Calculated properties

compound; symmetry; method; result
PrNpO2I2; P4mm; r2SCAN+rVV10; "avg. Bader vol. (Pr) 18.6 Å3; avg. Bader vol. (Np) 20.2 Å3; avg. Bader vol. (O) 12.8 Å3; avg. Bader vol. (I) 43.7 Å3"
Tl3BiPu2S6; C2/m; r2SCAN+rVV10; electron effective mass 9.10 mₑ
Cu2Al2SeS3; C2; hybrid DFT (HSE06); lowest zone-center optical phonon frequency (negative if imaginary) 73.20 cm⁻¹
ZrTi2PtN; P4/mmm; DFT (r2SCAN); "avg. Bader vol. (Zr) 12.7 Å3; avg. Bader vol. (Ti) 10.2 Å3; avg. Bader vol. (Pt) 29.7 Å3; avg. Bader vol. (N) 11.2 Å3"